First-principles data

r2SCAN gives Cu7TlS4 in #85 an electron density-of-states effective mass of 0.35 m0, a conduction band effective density of states Nc at room temperature of 5.3e+18 per cm³, a splitting between the lowest and second-lowest conduction bands of 0.22 eV, an effective mass of a hole (m*h) of 1.2 m0, a mh* (DOS) of 4.6 m0 and a valence band effective density of states Nv at room temperature of 2.5e+20 per cm³.
r2SCAN+rVV10 predicts that Rb2CdThS4 in P2/m has an electron density-of-states effective mass of 0.99 m0, a conduction band effective density of states Nc at room temperature of 2.5e+19 per cm³, a splitting between the lowest and second-lowest conduction bands of 0.21 eV, an effective mass of a hole (m*h) of 1.1 m0, a mh* (DOS) of 1.6 m0 and a valence band effective density of states Nv at room temperature of 5.1e+19 per cm³.
r2SCAN+rVV10 predicts that NpCuCsSe3 in #63 has an electron density-of-states effective mass of 5.6 m0, a conduction band effective density of states Nc at room temperature of 3.3e+20 per cm³, an energy of the next same-spin conduction band above the lowest conduction band of 0.00 eV, an effective mass of a hole (m*h) of 1.6 m0, a mh* (DOS) of 3.8 m0 and a valence band effective density of states Nv at room temperature of 1.9e+20 per cm³.
r2SCAN+rVV10 gives BSeF in #160 an electron density-of-states effective mass of 3.0 m0, a conduction band effective density of states Nc at room temperature of 1.3e+20 per cm³, a splitting between the lowest and second-lowest conduction bands of 1.41 eV, an effective mass of a hole (m*h) of 0.54 m0, a mh* (DOS) of 2.2 m0 and a valence band effective density of states Nv at room temperature of 8.1e+19 per cm³.
r2SCAN predicts that Ra4PbO5 in I4 has an electron density-of-states effective mass of 1.4 m0, a conduction band effective density of states Nc at room temperature of 3.9e+19 per cm³, a splitting between the lowest and second-lowest conduction bands of 0.32 eV, an effective mass of a hole (m*h) of 2.9 m0, a mh* (DOS) of 7.6 m0 and a valence band effective density of states Nv at room temperature of 5.2e+20 per cm³.
r2SCAN gives Cd2PO5H in #2 an electron density-of-states effective mass of 0.42 m0, a conduction band effective density of states Nc at room temperature of 6.9e+18 per cm³, a splitting between the lowest and second-lowest conduction bands of 2.85 eV, an effective mass of a hole (m*h) of 3.7 m0, a mh* (DOS) of 5.5 m0 and a valence band effective density of states Nv at room temperature of 3.3e+20 per cm³.
r2SCAN gives Ba2Ag2CuZnF14 in C2/c an electron density-of-states effective mass of 13 m0, a conduction band effective density of states Nc at room temperature of 1.2e+21 per cm³, an energy of the next same-spin conduction band above the lowest conduction band of 0.00 eV, an effective mass of a hole (m*h) of 41 m0, a mh* (DOS) of 9.9 m0 and a valence band effective density of states Nv at room temperature of 7.8e+20 per cm³.
r2SCAN+rVV10 predicts that C10H11Cl2N3Pd in P-1 has an electron density-of-states effective mass of 8.6 m0, a conduction band effective density of states Nc at room temperature of 6.3e+20 per cm³, a splitting between the lowest and second-lowest conduction bands of 0.00 eV, an effective mass of a hole (m*h) of 7.0 m0, a mh* (DOS) of 7.0 m0 and a valence band effective density of states Nv at room temperature of 4.7e+20 per cm³.
r2SCAN+rVV10 gives Bi2Ba2S5 in #12 an electron density-of-states effective mass of 0.81 m0, a conduction band effective density of states Nc at room temperature of 1.8e+19 per cm³, a splitting between the lowest and second-lowest conduction bands of 0.63 eV, an effective mass of a hole (m*h) of 0.47 m0, a mh* (DOS) of 1.8 m0 and a valence band effective density of states Nv at room temperature of 5.8e+19 per cm³.
r2SCAN gives AgCuF3 in C2/m an electron density-of-states effective mass of 16 m0, a conduction band effective density of states Nc at room temperature of 1.6e+21 per cm³, an energy of the next same-spin conduction band above the lowest conduction band of 0.00 eV, an effective mass of a hole (m*h) of 3.5 m0, a mh* (DOS) of 7.1 m0 and a valence band effective density of states Nv at room temperature of 4.7e+20 per cm³.
r2SCAN+rVV10 predicts that GaLuSe2 in #166 has an electron density-of-states effective mass of 1.9 m0, a conduction band effective density of states Nc at room temperature of 6.6e+19 per cm³, a splitting between the lowest and second-lowest conduction bands of 0.49 eV, an effective mass of a hole (m*h) of 0.21 m0, a mh* (DOS) of 0.21 m0 and a valence band effective density of states Nv at room temperature of 2.4e+18 per cm³.
r2SCAN+rVV10 gives C4O2SCl4 in C2/c an electron density-of-states effective mass of 4.7 m0, a conduction band effective density of states Nc at room temperature of 2.6e+20 per cm³, a splitting between the lowest and second-lowest conduction bands of 0.00 eV, an effective mass of a hole (m*h) of 5.6 m0, a mh* (DOS) of 6.4 m0 and a valence band effective density of states Nv at room temperature of 4e+20 per cm³.
r2SCAN gives Ra2ZnF6 in I4/mmm an electron density-of-states effective mass of 0.49 m0, a conduction band effective density of states Nc at room temperature of 8.5e+18 per cm³, a splitting between the lowest and second-lowest conduction bands of 2.03 eV, an effective mass of a hole (m*h) of 5.1 m0, a mh* (DOS) of 8.9 m0 and a valence band effective density of states Nv at room temperature of 6.6e+20 per cm³.
r2SCAN+U predicts that VPuLiF6 in #163 has an electron density-of-states effective mass of 33 m0, a conduction band effective density of states Nc at room temperature of 4.8e+21 per cm³, an energy of the next same-spin conduction band above the lowest conduction band of 0.00 eV, a mh* (DOS) of 24 m0, a valence band effective density of states Nv at room temperature of 3e+21 per cm³ and a separation of the two highest valence bands in the VBM spin channel of 0.00 eV.
r2SCAN+rVV10 gives MgBa2Te3 in #62 an electron density-of-states effective mass of 0.44 m0, a conduction band effective density of states Nc at room temperature of 7.3e+18 per cm³, a splitting between the lowest and second-lowest conduction bands of 0.13 eV, an effective mass of a hole (m*h) of 0.98 m0, a mh* (DOS) of 1.1 m0 and a valence band effective density of states Nv at room temperature of 3e+19 per cm³.
r2SCAN+U predicts that BaV2O14H2Se4 in #14 has an electron density-of-states effective mass of 5.1 m0, a conduction band effective density of states Nc at room temperature of 2.9e+20 per cm³, an energy of the next same-spin conduction band above the lowest conduction band of 0.00 eV, an energy of the opposite-spin conduction band minimum above the CBM of 0.65 eV, an effective mass of a hole (m*h) of 8.7 m0 and a mh* (DOS) of 4.9 m0.
r2SCAN+rVV10 gives Ca4SbTe2I in I4/mmm an electron density-of-states effective mass of 0.58 m0, a conduction band effective density of states Nc at room temperature of 1.1e+19 per cm³, a splitting between the lowest and second-lowest conduction bands of 0.00 eV, an effective mass of a hole (m*h) of 0.67 m0, a mh* (DOS) of 0.76 m0 and a valence band effective density of states Nv at room temperature of 1.7e+19 per cm³.
r2SCAN+rVV10 gives C12H16O2 in P21/c an electron density-of-states effective mass of 7.7 m0, a conduction band effective density of states Nc at room temperature of 5.3e+20 per cm³, a splitting between the lowest and second-lowest conduction bands of 0.00 eV, an effective mass of a hole (m*h) of 6.9 m0, a mh* (DOS) of 9.9 m0 and a valence band effective density of states Nv at room temperature of 7.8e+20 per cm³.
r2SCAN+rVV10 predicts that Tl3TaPo4 in #217 has an electron density-of-states effective mass of 2.3 m0, a conduction band effective density of states Nc at room temperature of 8.7e+19 per cm³, a splitting between the lowest and second-lowest conduction bands of 0.15 eV, an effective mass of a hole (m*h) of 0.60 m0, a mh* (DOS) of 1.3 m0 and a valence band effective density of states Nv at room temperature of 3.9e+19 per cm³.
r2SCAN+rVV10 gives SbAsTe3 in #62 an electron density-of-states effective mass of 0.75 m0, a conduction band effective density of states Nc at room temperature of 1.6e+19 per cm³, a splitting between the lowest and second-lowest conduction bands of 0.00 eV, an effective mass of a hole (m*h) of 0.49 m0, a mh* (DOS) of 1.0 m0 and a valence band effective density of states Nv at room temperature of 2.6e+19 per cm³.
r2SCAN gives NbPrNaKO5 in #129 an electron density-of-states effective mass of 0.88 m0, a conduction band effective density of states Nc at room temperature of 2.1e+19 per cm³, a splitting between the lowest and second-lowest conduction bands of 0.44 eV, an effective mass of a hole (m*h) of 2.0 m0, a mh* (DOS) of 3.4 m0 and a valence band effective density of states Nv at room temperature of 1.6e+20 per cm³.
r2SCAN+U predicts that Zn2Cr3O8 in P-1 has an electron density-of-states effective mass of 4.7 m0, a conduction band effective density of states Nc at room temperature of 2.6e+20 per cm³, an energy of the next same-spin conduction band above the lowest conduction band of 0.17 eV, an energy of the opposite-spin conduction band minimum above the CBM of 1.79 eV, an effective mass of a hole (m*h) of 1.9 m0 and a mh* (DOS) of 2.1 m0.
r2SCAN+rVV10 predicts that ScNa2SbSe4 in #10 has an electron density-of-states effective mass of 1.7 m0, a conduction band effective density of states Nc at room temperature of 5.8e+19 per cm³, a splitting between the lowest and second-lowest conduction bands of 0.06 eV, an effective mass of a hole (m*h) of 0.63 m0, a mh* (DOS) of 1.4 m0 and a valence band effective density of states Nv at room temperature of 4.2e+19 per cm³.
r2SCAN+rVV10 gives VK3Te4 in #217 an electron density-of-states effective mass of 1.7 m0, a conduction band effective density of states Nc at room temperature of 5.5e+19 per cm³, a splitting between the lowest and second-lowest conduction bands of 0.00 eV, an effective mass of a hole (m*h) of 0.75 m0, a mh* (DOS) of 1.6 m0 and a valence band effective density of states Nv at room temperature of 4.9e+19 per cm³.
r2SCAN predicts that CsAuSe2O8 in #12 has an electron density-of-states effective mass of 7.5 m0, a conduction band effective density of states Nc at room temperature of 5.2e+20 per cm³, a splitting between the lowest and second-lowest conduction bands of 3.03 eV, an effective mass of a hole (m*h) of 5.2 m0, a mh* (DOS) of 13 m0 and a valence band effective density of states Nv at room temperature of 1.1e+21 per cm³.
r2SCAN+rVV10 predicts that ordered BCl2I in #6 has an electron density-of-states effective mass of 3.2 m0, a conduction band effective density of states Nc at room temperature of 1.4e+20 per cm³, a splitting between the lowest and second-lowest conduction bands of 0.48 eV, an effective mass of a hole (m*h) of 2.7 m0, a mh* (DOS) of 7.9 m0 and a valence band effective density of states Nv at room temperature of 5.5e+20 per cm³.
r2SCAN predicts that CoSrIO6 in #149 has an electron density-of-states effective mass of 6.1 m0, a conduction band effective density of states Nc at room temperature of 3.7e+20 per cm³, a splitting between the lowest and second-lowest conduction bands of 0.36 eV, an effective mass of a hole (m*h) of 14 m0, a mh* (DOS) of 21 m0 and a valence band effective density of states Nv at room temperature of 2.4e+21 per cm³.
r2SCAN+U gives TaMnSr2O6 in #12 an electron density-of-states effective mass of 1.7 m0, a conduction band effective density of states Nc at room temperature of 5.7e+19 per cm³, an energy of the next same-spin conduction band above the lowest conduction band of 0.55 eV, an effective mass of a hole (m*h) of 1.4 m0, a mh* (DOS) of 2.2 m0 and a valence band effective density of states Nv at room temperature of 8.4e+19 per cm³.
r2SCAN predicts that PaCr2RbO8 in #12 has an electron density-of-states effective mass of 1.9 m0, a conduction band effective density of states Nc at room temperature of 6.8e+19 per cm³, an energy of the next same-spin conduction band above the lowest conduction band of 0.07 eV, an energy of the opposite-spin conduction band minimum above the CBM of 0.63 eV, an effective mass of a hole (m*h) of 2.5 m0 and a mh* (DOS) of 3.2 m0.
r2SCAN+rVV10 predicts that Ba2PCl in #166 has an electron density-of-states effective mass of 1.1 m0, a conduction band effective density of states Nc at room temperature of 3e+19 per cm³, a splitting between the lowest and second-lowest conduction bands of 2.29 eV, an effective mass of a hole (m*h) of 3.8 m0, a mh* (DOS) of 11 m0 and a valence band effective density of states Nv at room temperature of 8.9e+20 per cm³.
r2SCAN gives Sn2Pd2NbSc in #31 an electron density-of-states effective mass of 1.5 m0, a conduction band effective density of states Nc at room temperature of 4.7e+19 per cm³, a splitting between the lowest and second-lowest conduction bands of 0.00 eV, an effective mass of a hole (m*h) of 0.91 m0, a mh* (DOS) of 1.2 m0 and a valence band effective density of states Nv at room temperature of 3.4e+19 per cm³.
r2SCAN+rVV10 gives NpSr2KCl8 in #47 an electron density-of-states effective mass of 8.3 m0, a conduction band effective density of states Nc at room temperature of 6.1e+20 per cm³, an energy of the next same-spin conduction band above the lowest conduction band of 0.01 eV, an energy of the opposite-spin conduction band minimum above the CBM of 0.80 eV, an effective mass of a hole (m*h) of 11 m0 and a mh* (DOS) of 7.7 m0.